Simulation summary

WMnCa$_2$O$_6$ (R3) / r2SCAN+U / root-mean-square displacement of Ca along one axis at 0 K 0.049 Å / root-mean-square displacement of Mn along one axis at 0 K 0.042 Å / root-mean-square displacement of W along one axis at 0 K 0.028 Å / root-mean-square displacement of O along one axis at 0 K 0.058 Å
diamond cubic Si (Fd-3m), N on Si's site next to Se on Si's site / HSE06 / transition level ε(+/0) measured from the VBM 1.06 eV / transition level ε(+/0) measured down from the CBM 0.08 eV
PtSe$_2$O$_6$ (Pa-3) / r²SCAN / Pt 5d orbital occupancy per atom 7.4 / occupied Pt 5d band center relative to the valence band maximum -3.96 eV / Se 4p orbital occupancy per atom 2.1 / occupied Se 4p band center relative to the valence band maximum -5.61 eV / O 2p orbital occupancy per atom 4.7 / occupied O 2p band center relative to the valence band maximum -3.78 eV
Mg$_{11}$Ba$_2$Tl$_2$Sb$_2$F$_{34}$ (P-1) / Boltzmann equation in r2SCAN / proportion of κ$_L$ due to wave-like phonon tunnelling at 300 K (Boltzmann equation, r2SCAN) 59.00 % / r2SCAN Boltzmann-transport lattice thermal conductivity anisotropy (highest/lowest direction) at 300 K 1.20 / smallest principal value of the lattice thermal conductivity tensor at 300 K from the Boltzmann transport equation with r²SCAN 1.10 W/(m·K) / mean relative phonon linewidth at 300 K (r2SCAN) 4.5 % / κ$_l$,avg (300 K, phonon BTE, r2SCAN) 1.22 W/(m·K)
BaSr2RuO6 (P21/c) / r²SCAN / ħω_p 0.36 eV / rms electron group velocity at E$_F$ 0.55 ×10⁵ m/s / bulk resistivity × electron mean free path 226 ×10⁻¹⁶ Ω m² / min. plasma freq. 0.35 eV / max. plasma freq. 0.38 eV / ρλ along the most favorable axis 209 ×10⁻¹⁶ Ω m²
InCo$_2$NaF$_8$ (Cmmm) / r2SCAN+U / average volume per atom 12.8 A^3/atom
Cs5GeAs3 (Pnma) / r2SCAN+rVV10 / electron effective mass m* 1.60 m_e
PaTl$_2$LiSe$_4$ (P2/m) / r2SCAN + SOC / energy separation of the spin-split valence bands 0.00 meV / valence-band spin-splitting coefficient α 0.00 eV Å / SOC-induced conduction-band spin splitting 0.00 meV / conduction band spin splitting parameter α$_c$ 0.00 eV Å
MnMgLa$_2$Se$_5$ (Cmc2$_1$) / r²SCAN / ratio of bulk to shear moduli (K/G) 2.18 / compressional wave velocity 4.24 km s⁻¹ / transverse elastic wave velocity v$_t$ 2.26 km s⁻¹ / Debye velocity 2.53 km s⁻¹ / Debye characteristic temperature 258 K / lower limit of lattice thermal conductivity 0.57 W/(m·K)
Rh$_3$NiB$_2$ (C2/m) / r²SCAN / principal component of the electric field gradient at the nickel site -4.47 ×10²¹ V/m² / quadrupole asymmetry parameter for nickel 0.00 / Ni NQCC (absolute value) 17.5 MHz / highest nuclear quadrupole resonance frequency of nickel 8.75 MHz
Pu$_2$BiK$_3$O$_9$ (C2) / r2SCAN+U / first-neighbor distance r(Pu–O) 1.87 Å / first-neighbor distance r(Bi–O) 2.09 Å / first-neighbor distance r(K–O) 2.85 Å
Sr3P4 (Fdd2) / r2SCAN and r2SCAN+rVV10 / index of refraction for a-polarized light 3.099 / refractive index for polarisation parallel to the b-axis 2.844 / refractive index n$_c$ (E ∥ c) 2.705
Sn$_2$CdMgCs$_4$ (Cm) / GGA-PBEsol (remark: doubtful: the gap is so narrow that the bands may be inverted) / reciprocal of the direction-averaged inverse hole effective mass 0.603 m_e
HNiS2 (Pmn21), on the lattice of HRhS2 / PBEsol+DMFT / highest long-lived on-site d-electron moment in the paramagnetic (PM) phase 0.169 Bohr magnetons / maximum short-time (τ = 0) d-shell moment 1.120 Bohr magnetons / quasiparticle mass enhancement factor m*/m$_b$ 1.263
In$_2$Pt$_2$Ba (I4/mmm), under 3 GPa pressure / HISS / min. optical phonon freq. at Γ (imag. as negative) 79.70 cm^-1
NaV2O5 (Pmmn) / HSE06 / size of the largest magnetic moment inside any vanadium atomic sphere 0.40 Bohr magnetons / size of the largest magnetic moment inside any oxygen atomic sphere 0.15 Bohr magnetons
Ca2ZrPt7P3 (I-4m2) / r²SCAN / Ca 3d PDOS at E$_F$ (states/eV/Ca atom) 0.17 / Zr 4d PDOS at E$_F$ (states/eV/Zr atom) 0.24 / Pt 5d PDOS at E$_F$ (states/eV/Pt atom) 0.30 / P 3p PDOS at E$_F$ (states/eV/P atom) 0.30
In$_6$Pd$_3$Ba$_2$ (P-62m) / r²SCAN / spectral width of the indefinite-permittivity range 0.00 eV / absorptive part ε$_2$ of the interband dielectric function averaged from 800 to 2500 nm 43
BaMo$_2$O$_{11}$Se$_2$ (Cmc2$_1$) / r²SCAN / high-frequency edge of the phonon DOS 986 cm^-1 / maximum ω$_{LO}$(Γ) 986 cm^-1 / first moment of the normalized phonon density of states 369 cm^-1 / θ$_D$ (from mean phonon frequency) 709 K / largest frequency gap in the phonon band structure 51 cm^-1 / zero-point energy correction 68.7 meV atom⁻¹
aleksite (Bi$_2$PbTe$_2$S$_2$) / HSE06 / theoretical E$_{gap}$ 0.82 eV
KEuS$_2$O$_8$ (P-1) / r²SCAN / europium site moment 6.00 Bohr magnetons
NbSe$_2$IBr (P-1), atomically thin sheet, 4 monolayers / rVV10 / electron effective mass m* 0.90 m_e
Fm-3m Al(100) on I-42d CuAlTe2(103), fit 4 / r2SCAN+rVV10 (remark: this method failed a lab check: work of separation) / work of separation 0.966 J m⁻²
VSbO$_4$ (P2$_1$/c), temperature: 600 K / r²SCAN / lattice thermal conductivity along the a axis 12 W/(m·K) / κ$_{ph}$ ∥ b 11 W/(m·K) / lattice thermal conductivity along [001] 14 W/(m·K)